Simulation summary

TaNb3S6 [P6322] | r²SCAN | Ta 5d orbital occupancy per atom: 3.9 | Nb 4d orbital occupancy per atom: 4.2 | niobium 4d band centre (filled states only, valence band top at zero): -3.58 eV | S 3p orbital occupancy per atom: 4.4 | sulfur 3p band centre (filled states only, valence band top at zero): -4.70 eV
Ge3Si13 [P1], N on Ge's site, site 1a at 0 0 0, in the growth that favours it most | r2SCAN with HSE06 band edges | ΔE$_{f}$(q = +1) with the Fermi energy at the VBM: 3.37 eV | ΔE$_{f}$(q = 0) with the Fermi energy at the VBM: 3.45 eV | ΔE$_{f}$(q = -1) with the Fermi energy at the VBM: 4.29 eV
hexagonal ErRh3Si2 [P6/mmm, No. 191] | r²SCAN | first-neighbor distance r(Rh–Si): 2.41 Å | first-neighbor distance r(Er–Si): 3.16 Å
NaMnCrF$_{6}$ [P321], absolute temperature 300 K | r2SCAN+U | third-order force as a percentage of the second-order force for classical thermal displacements: 20 | percent of heat-carrying phonon scattering due to four-phonon processes: 10 | percentage of lattice thermal conductivity from wave-like tunnelling: 23
Ba$_{2}$PdPt$_{2}$ [Immm] | r²SCAN | ρλ along the worst axis: 87.8 ×10⁻¹⁶ Ω m²
W$_{2}$MnFe$_{3}$ [P6$_{3}$/mmc] | r²SCAN | average Bader volume of W: 15.8 Å³ | average Bader volume of Mn: 10.5 Å³ | average Bader volume of Fe: 11.1 Å³
BaNd$_{2}$CoS$_{5}$ [I4/mcm] | r²SCAN (remark: 4f levels left out; 4f moments left out) | dE_g/dP: -35.3 meV/GPa | calculated bandgap volume deformation potential α$_{V}$: 2.37 eV | calculated a$_{V}$ (lowest direct gap): 1.86 eV | logarithmic derivative of the magnetic moment with respect to volume: 0.15 | bulk modulus of elasticity: 67.1 GPa
RuIr$_{5}$ [P4/mmm] | r²SCAN | N(E$_{F}$) including spin-orbit coupling: 0.88 per eV per atom | atomization energy per atom with SOC: 6.37 eV/atom
Sr4HfO6 [R-3c] | r²SCAN | in-plane electron effective mass m*$_{ab}$: 7.6 m₀ | electron effective mass m$_{e}$* along the c direction: 0.76 m₀
Cu$_{4}$Si [I4/m] | GGA-PBEsol | enthalpy of formation: -0.09 eV/atom
KLaSi(CN$_{2}$)$_{4}$ [P2$_{1}$2$_{1}$2] | r²SCAN | splitting of the top two valence bands: 0.04 eV
TlAs3O8 [C2/c] | HSE | calculated VBM–CBM gap: 5.09 eV
Im-3m Cs(100) on P4/nmm LaCuOS(001) | r2SCAN+rVV10 | shortest nearest-neighbor distance across the interface: 3.25 Å | interface dipole: -1.34 eV
LiNbO3-type ZnSnO3 [R3c] | r²SCAN | calculated VBM–CBM gap: 1.96 eV; vs experiment: band gap 3.4 eV
ScCoIr$_{2}$Ga$_{4}$ [R$\bar{3}$m] | r²SCAN | calculated VBM–CBM gap: 0.00 eV
Sr$_{2}$(OH)$_{2}$ICl [P3m1] | r²SCAN | electron effective mass: 0.43 m₀
Ag$_{2}$Zn$_{3}$Al$_{3}$ [R32] | r²SCAN (remark: metallic, and in good metals electrons carry most of the heat) | Pugh's ratio B/G: 1.80 | speed of sound (longitudinal): 5.05 km/s | sound velocity v$_{T}$ (shear mode): 2.85 km/s | Debye-averaged speed of sound: 3.17 km/s | Debye temperature: 376 K | minimum lattice contribution to the thermal conductivity: 0.95 W m-1 K-1
LaGeNO2 [Pmma] | r²SCAN | enthalpy of formation: -2.06 eV/atom
Y2Ge [Pmma] | r²SCAN (remark: the magnetic order is undecided) | magnetic moment per atom: 0.02 μB/atom
ZrOSe [P4/nmm] | r²SCAN | hull distance: 58 meV/atom | cohesive energy: 6.29 eV/atom | D$_{calc}$: 6.86 g/cc
Li$_{4}$NiPd$_{3}$O$_{8}$ [C2/m] | r2SCAN+U | first-neighbor distance r(Li–O): 1.96 Å | first-neighbor distance r(Pd–O): 2.00 Å | first-neighbor distance r(Ni–O): 2.06 Å
ScNbGa [P4/nmm] | r²SCAN | ħω_p (intraband, unscreened): 3.85 eV | minimum unscreened ħω_p over polarizations: 1.25 eV | lowest plasmon energy: 16.45 eV | −ε$_{1}$/ε$_{2}$ at 633 nm: 0.16 | solar absorptance of an opaque sample: 42 % | visible light transmission (VLT) through a 10 nm film: 22 %
Zn$_{3}$WN$_{4}$ [Pmn2$_{1}$] | Boltzmann equation in the hybrid HSE06 | off-diagonal share of the lattice thermal conductivity at 300 K in an HSE06 BTE calculation: 0.51 % | lattice thermal conductivity anisotropy ratio κ$_{max}$/κ$_{min}$ at 300 K (BTE, HSE06): 1.24 | HSE06 Boltzmann-transport lattice thermal conductivity κ$_{l}$ along the poorest-conducting direction at 300 K: 32.81 W m-1 K-1 | average phonon linewidth as a percentage of frequency at 300 K from a BTE calculation at the HSE06 level: 0.66 % | HSE06 lattice thermal conductivity κ$_{lat}$ at 300 K, averaged over x, y and z: 36.63 W m-1 K-1
Ag2GeTe3 [Cc], electrons | r2SCAN+SOC (remark: The undoped crystal's own electrons and holes change the coefficient by 10 μV/K or more up to 10¹⁸ per cm³ at 300 K, up to 10¹⁹ at 600 K and up to 10²⁰ at 900 K, and the second set's often at heavier doping and lower temperature too. Those values hang on the gap, and on giving electrons and holes the same relaxation time. r2SCAN usually makes a gap too narrow. HSE06 gives these bands a gap of 0.27 eV) | (PF/τ)_max (300 K): 7.4 ×10¹⁰ W/(m K² s) | (PF/τ)_max (600 K): 19 ×10¹⁰ W/(m K² s) | (PF/τ)_max (900 K): 25 ×10¹⁰ W/(m K² s)
AgLiSn$_{2}$Br$_{6}$ [R3], using the NaLiSn$_{2}$Br$_{6}$ cell parameters | r²SCAN | average nearest-neighbor distance: 2.741 Å | mean bond length between the Ag site and its 6 nearest neighbours: 2.902 Å
CdInGaSe$_{2}$Te$_{2}$ [C2], under 4 GPa pressure | r²SCAN | calculated smallest direct gap: 1.565 eV
LaSbOSe$_{2}$ [P4/nmm], (0 0 1)-oriented surface, Se termination above Sb | r2SCAN+rVV10 | work function Φ: 4.86 eV
KInMoWO8 [P3m1] | rMS-RPBEl | mixing enthalpy with respect to P$\bar{3}$m1 KInMo$_{2}$O$_{8}$ and P$\bar{3}$m1 KInW$_{2}$O$_{8}$: 0.040 meV/atom
RbMnVO$_{4}$ [P6$_{3}$] | r2SCAN+U | Pugh's ratio B/G: 2.62 | speed of sound (longitudinal): 3.82 km/s | sound velocity v$_{T}$ (shear mode): 1.92 km/s | Debye-averaged speed of sound: 2.15 km/s | Debye temperature: 246 K | minimum lattice contribution to the thermal conductivity: 0.63 W m-1 K-1
LaHfPd$_{2}$ [R$\bar{3}$m] | r²SCAN | N(E$_{F}$) including spin-orbit coupling: 0.76 per eV per atom
Y$_{2}$Cu$_{7}$Al$_{3}$ [P2/m] | r²SCAN | electric field gradient V$_{zz}$ at Y: 4.27 ×10²¹ V/m² | η of the EFG at Y: 0.20
TlY$_{2}$Pa$_{3}$O$_{12}$ [P$\bar{3}$m1] | r²SCAN | enthalpy of formation: -3.53 eV/atom